{"compound": "BaGeB2Se6", "space_group": "P1, no. 1", "method": "HSE06", "calculated minimum direct band gap [eV]": 2.87, "calculated E_gap with SO coupling [eV]": 2.59}
{"compound": "silver nickel aluminum fluoride (AgNiAlF6)", "space_group": "P-31c, no. 163", "method": "HSE06", "calculated minimum direct band gap [eV]": 4.90}